## Nb2BN (space group Cmcm)
r2SCAN, quasi-harmonic to first order, at constant pressure results
CP (r²SCAN, T = 300 K): 76.8 J/(mol K)

## PrPaB4C4 (space group P4/m)
PBEsol, quasi-harmonic to first order, at constant pressure results
constant-pressure heat capacity at 300 K calculated with PBEsol: 150 J/(mol K)

## SrZrN2 (space group R-3m)
PBEsol, harmonic results
ω_upper/ω_lower for the first phonon band gap (PBEsol, 1 if none): 1
phonon zero-point energy (ZPE) with the PBEsol functional: 54.2 meV per atom
S_vib (298 K, PBEsol): 90.4 J/(mol K)

## delafossite CuAlO2 (space group R-3m), at 6 GPa
PET-OMAD-S (machine-learned potential) results
lowest zone-center optical phonon frequency (negative if imaginary): 138.2 cm⁻¹
mean coefficient of linear thermal expansion at T = 300 K: 5.674 ppm/K
basal-plane linear expansion coefficient α⊥ at 300 K: 9.270 ppm/K
αc at 300 K: -1.518 ppm/K
Grüneisen constant γ at 300 K: 1.103
constant-pressure heat capacity at 300 K: 70.00 J/(mol K)
lab value: CuAlO2 (delafossite, R-3m) at ambient pressure: linear thermal expansion coefficient = 4.1 10⁻⁶/K (along c, 298 to 1273 K), linear thermal expansion coefficient = 11.2 10⁻⁶/K (along a, 298 to 1273 K), linear thermal expansion coefficient = 4.1 10⁻⁶/K (along c)

## Ag2ReCl6 (space group R-3), element: Ag
PET-OMat, harmonic (on a structure that the potential relaxed and DFT didn't) results
upper-to-lower edge frequency ratio of the lowest phonon band gap (machine-learning potential, 1 if no gap): 1.26
ZPE (MLIP): 25.6 meV per atom
MLIP vibrational entropy S_vib at 298 K: 398.7 J/(mol K)
lattice specific heat Cv at 298 K (harmonic phonons, ML potential): 213.3 J/(mol K)
MLIP-predicted mean silver phonon frequency: 52 cm⁻¹

## La3Au4Si4 (space group Immm)
r2SCAN, quasi-harmonic to first order, at constant pressure, with the electrons' part, if any results
CP (r²SCAN, T = 300 K): 267 J/(mol K)

## InVO4 (space group Cmcm)
PBEsol, harmonic results
ω_upper/ω_lower for the first phonon band gap (PBEsol, 1 if none): 1.32
phonon zero-point energy (ZPE) with the PBEsol functional: 71.4 meV per atom
S_vib (298 K, PBEsol): 119.4 J/(mol K)

## YRhGa2 (space group Cmcm)
PET-OMAD, quasi-harmonic to first order, at constant pressure, on a structure that the potential relaxed and DFT didn't results
heat capacity at constant pressure at 300 K by a learned potential: 97.6 J/(mol K)

## rock-salt SrTe
PET-OMAD-S (machine-learned potential) results
mean coefficient of linear thermal expansion at T = 300 K: 14.29 ppm/K
Grüneisen constant γ at 300 K: 1.254
constant-pressure heat capacity at 300 K: 49.74 J/(mol K)
entropy at 298.15 K: 92.24 J/(mol K)

## LaRhAlSi2 (space group I4mm)
PET-OMat, quasi-harmonic to first order, at constant pressure, on a structure that the potential relaxed and DFT didn't results
heat capacity at constant pressure at 300 K by a learned potential: 116.0 J/(mol K)

## Cd4SeTe3 (space group P-4m2)
DFT (PBEsol) results
lowest zone-center optical phonon frequency (negative if imaginary): 34.62 cm⁻¹
mean coefficient of linear thermal expansion at T = 300 K: 5.158 ppm/K
Grüneisen constant γ at 300 K: 0.547
constant-pressure heat capacity at 300 K: 194.80 J/(mol K)
entropy at 298.15 K: 371.60 J/(mol K)

## KBaAu4 (space group P6/mmm)
PBEsol, harmonic results
ω_upper/ω_lower for the first phonon band gap (PBEsol, 1 if none): 1
phonon zero-point energy (ZPE) with the PBEsol functional: 14.6 meV per atom
S_vib (298 K, PBEsol): 314.4 J/(mol K)

## Ca2(HF)2(AsF6)(HF2)2F (space group P4322)
r2SCAN, harmonic, at constant volume results
Cv (r2SCAN, harmonic, T = 298 K): 342 J/(mol K)

## BaSr (space group Pm-3m)
r2SCAN, quasi-harmonic to first order, at constant pressure, with the electrons' part, if any results
CP (r²SCAN, T = 300 K): 52.8 J/(mol K)

## B2 IrAl
DFT-LDA results
mean coefficient of linear thermal expansion at T = 300 K: 7.549 ppm/K
Grüneisen constant γ at 300 K: 2.097
constant-pressure heat capacity at 300 K: 45.34 J/(mol K)
entropy at 298.15 K: 54.12 J/(mol K)

## NaScS2 (space group R-3m)
DFT (PBEsol) results
lowest zone-center optical phonon frequency (negative if imaginary): 142.3 cm⁻¹
mean coefficient of linear thermal expansion at T = 300 K: 16.33 ppm/K
basal-plane linear expansion coefficient α⊥ at 300 K: 13.21 ppm/K
αc at 300 K: 22.57 ppm/K
Grüneisen constant γ at 300 K: 1.406
constant-pressure heat capacity at 300 K: 93.12 J/(mol K)